First-principles data

amorphous HfSiO (atomic ratio Hf:Si:O = 16.7:16.7:66.7), Li interstitial (Li_i), site-averaged by HSE06 hybrid DFT (remark: this method failed its lab check; a learned potential made the glass; the carrier often lies away from the defect) → transition level above valence band (+1/0) 5.08 eV, transition level below conduction band (+1/0) 0.86 eV
silver tantalate (R-3c), vanadium atom occupying a Ta lattice site by r²SCAN with HSE06 band edges (remark: further charges may be stable) → transition level above valence band (0/-1) 1.94 eV, transition level below conduction band (0/-1) 1.43 eV, transition level above valence band (-1/-2) 2.23 eV, transition level below conduction band (-1/-2) 1.15 eV, transition level above valence band (-2/-3) 3.00 eV
ordered GaAs0.75P0.25 (P-43m), H interstitial (H_i) by HSE06 hybrid DFT → transition level above valence band (+1/-1) 1.13 eV, transition level below conduction band (+1/-1) 0.54 eV
polonium dioxide (Fm-3m), H interstitial (H_i) by HSE06 hybrid DFT → transition level above valence band (+1/-1) 2.32 eV, transition level below conduction band (+1/-1) 0.26 eV
ordered Ge0.5Si0.5S2 (I-4), S-on-Si antisite defect (S_Si) by r²SCAN with HSE06 band edges → transition level above valence band (+2/+1) 0.65 eV, transition level below conduction band (+2/+1) 2.93 eV, transition level above valence band (+1/0) 1.24 eV, transition level below conduction band (+1/0) 2.34 eV, transition level above valence band (0/-1) 2.44 eV, transition level below conduction band (0/-1) 1.14 eV
monoclinic ZrO2 (P21/c), interstitial Cu by r²SCAN with HSE06 band edges (remark: further charges may be stable) → transition level above valence band (+3/+2) 1.11 eV, transition level below conduction band (+3/+2) 4.09 eV, transition level above valence band (+2/+1) 2.37 eV, transition level below conduction band (+2/+1) 2.84 eV, transition level above valence band (+1/-1) 4.50 eV, transition level below conduction band (+1/-1) 0.71 eV
AgSnO(AsO4) (C2/c), substitutional Dy impurity at the Ag site by HSE06 hybrid DFT (remark: further charges may be stable; 4f levels left out) → transition level above valence band (+2/+1) 2.13 eV, transition level below conduction band (+2/+1) 0.17 eV, transition level above valence band (+1/0) 2.25 eV, transition level below conduction band (+1/0) 0.04 eV
MgCd2S3 (Imm2), Al atom occupying a Mg lattice site (Al_Mg) by r²SCAN with HSE06 band edges → transition level above valence band (+1/0) 2.73 eV, transition level below conduction band (+1/0) 0.05 eV
Hf2ON2 (P1), Nb on Hf's site, site 1a at 0.51 0.0 0.49 by HSE06 hybrid DFT → transition level above valence band (+1/0) 2.52 eV, transition level below conduction band (+1/0) 0.63 eV, transition level above valence band (0/-1) 2.89 eV, transition level below conduction band (0/-1) 0.27 eV
Nb2OF8 (P2/c), H interstitial (H_i) by DD-RSH-CAM → transition level above valence band (+1/0) 6.70 eV, transition level below conduction band (+1/0) 2.75 eV, transition level above valence band (0/-1) 8.38 eV, transition level below conduction band (0/-1) 1.06 eV
bixbyite dysprosium oxide, F atom occupying an O lattice site (F_O) by HSE06 hybrid DFT (remark: further charges may be stable; 4f levels left out) → transition level above valence band (+1/0) 5.03 eV, transition level below conduction band (+1/0) 0.45 eV
ordered Sc0.125Ga0.875N (Cm), N interstitial (N_i) by r²SCAN with HSE06 band edges → transition level above valence band (+2/+1) 1.05 eV, transition level below conduction band (+2/+1) 2.33 eV, transition level above valence band (0/-1) 2.64 eV, transition level below conduction band (0/-1) 0.74 eV
4H-silicon carbide (P63mc), Ga atom occupying a Si lattice site next to a Ge atom occupying a Si lattice site (Ga_Si–Ge_Si) by r2SCAN meta-GGA (remark: Ga_Si–Ge_Si(+1) may not be converged; at or just beyond a band edge in HSE06) → transition level above valence band (+1/0) -0.16 eV
α-zinc pyrovanadate (C2/c), vacant O site (Va_O), 8f site, fractional coordinates 0.22, 0.42, 0.11 by DD-RSH-CAM → transition level above valence band (+2/+1) 2.64 eV, transition level below conduction band (+2/+1) 3.17 eV
ordered Hg0.5Cd0.5Te (P3m1), H interstitial (H_i) by r²SCAN+rVV10 with HSE06 band edges → transition level above valence band (+1/0) 0.61 eV, transition level below conduction band (+1/0) 0.00 eV
BaSbO2Cl (Cmcm), vacant Ba site (Va_Ba) by r²SCAN with HSE06 band edges (remark: further charges may be stable) → transition level above valence band (-1/-2) 1.24 eV, transition level below conduction band (-1/-2) 2.74 eV
NaYRuH6 (F-43m), Na interstitial (Na_i) by r²SCAN with HSE06 band edges → transition level above valence band (+1/0) 3.88 eV, transition level below conduction band (+1/0) 0.06 eV
Sr6SeS5 (C2/m), Sr interstitial (Sr_i) by r²SCAN+rVV10 with HSE06 band edges (remark: further charges may be stable) → transition level above valence band (+2/+1) 3.08 eV, transition level below conduction band (+2/+1) 0.28 eV
amorphous La2O3, Na on La's site, mean over sites by r2SCAN meta-GGA (remark: the same calculation in HSE06 failed its lab check; a learned potential made the glass) → transition level above valence band (0/-1) 0.99 eV, transition level above valence band (-1/-2) 0.34 eV, transition level above valence band (0/-2) 0.66 eV
MgCd3Te4 (P-43m), interstitial Cd by HSE06 hybrid DFT (remark: further charges may be stable) → transition level above valence band (+1/0) 1.76 eV, transition level below conduction band (+1/0) 0.23 eV
triclinic tungsten trioxide, O interstitial (O_i) by HSE06 hybrid DFT → transition level above valence band (+2/+1) 1.59 eV, transition level below conduction band (+2/+1) 1.38 eV, transition level above valence band (+1/0) 1.67 eV, transition level below conduction band (+1/0) 1.30 eV, transition level above valence band (0/-2) 2.60 eV, transition level below conduction band (0/-2) 0.37 eV
ordered Hf0.25Ti0.75O2 (P-1), Hf-on-Ti antisite defect (Hf_Ti), Wyck. 2i, x/a = 0.22, y/b = 0.28, z/c = 0.72 by HSE06 hybrid DFT → transition level above valence band (+2/0) 0.39 eV, transition level below conduction band (+2/0) 3.67 eV
LaB3O6 (C2/c), B vacancy, site 4e at 0 0.78 0.25 by HSE06 hybrid DFT (remark: further charges may be stable) → transition level above valence band (+3/+1) 0.65 eV, transition level below conduction band (+3/+1) 6.74 eV, transition level above valence band (+1/-1) 1.76 eV, transition level below conduction band (+1/-1) 5.63 eV, transition level above valence band (-1/-3) 2.39 eV, transition level below conduction band (-1/-3) 5.00 eV
SrBe2N2 (I4/mcm), interstitial Be by r²SCAN with HSE06 band edges (remark: further charges may be stable) → transition level above valence band (+2/+1) 2.56 eV, transition level below conduction band (+2/+1) 0.51 eV
chalcopyrite magnesium silicon phosphide, vacant Mg site (Va_Mg) by r²SCAN with HSE06 band edges → transition level above valence band (+4/+3) 0.28 eV, transition level below conduction band (+4/+3) 1.73 eV, transition level above valence band (+3/+2) 0.34 eV, transition level below conduction band (+3/+2) 1.66 eV, transition level above valence band (-1/-2) 1.14 eV, transition level below conduction band (-1/-2) 0.86 eV
HgIn4As4Se (R3m), Mg atom occupying an In lattice site (Mg_In), on the 3a site, fractional coordinates 0, 0, 0.6 by r²SCAN+rVV10 with HSE06 band edges → transition level above valence band (0/-1) 0.03 eV, transition level below conduction band (0/-1) 0.27 eV
zinc-blende Ge0.5Si0.5, Fe atom occupying a Ge lattice site (Fe_Ge) by r²SCAN with HSE06 band edges (remark: further charges may be stable) → transition level above valence band (0/-1) 0.48 eV, transition level below conduction band (0/-1) 0.62 eV, transition level above valence band (-1/-2) 1.00 eV, transition level below conduction band (-1/-2) 0.09 eV
aluminum nitride (P42/mnm), vacant Al site (Va_Al) by r²SCAN with HSE06 band edges → transition level above valence band (-2/-3) 3.48 eV, transition level below conduction band (-2/-3) 1.72 eV
tricalcium tungstate (R-3), H interstitial (H_i) by r²SCAN with HSE06 band edges → transition level above valence band (+1/0) 3.64 eV, transition level below conduction band (+1/0) 1.24 eV
SrZnSn(PO4)2 (P-1), Al atom occupying a Zn lattice site (Al_Zn) by r²SCAN with HSE06 band edges → transition level above valence band (+1/0) 2.96 eV, transition level below conduction band (+1/0) 1.57 eV
InAl3As4 (P-43m), As vacancy by r²SCAN with HSE06 band edges → transition level above valence band (+3/+1) 0.14 eV, transition level below conduction band (+3/+1) 2.04 eV, transition level above valence band (+1/0) 1.19 eV, transition level below conduction band (+1/0) 0.99 eV, transition level above valence band (0/-1) 1.32 eV, transition level below conduction band (0/-1) 0.86 eV
Sr5Ti2N6 (C2/c), vacant N site (Va_N), 8f site, fractional coordinates 0.06, 0.48, 0.38 by HSE06 hybrid DFT → transition level above valence band (+2/+1) 1.11 eV, transition level below conduction band (+2/+1) 1.48 eV, transition level above valence band (+1/0) 2.47 eV, transition level below conduction band (+1/0) 0.12 eV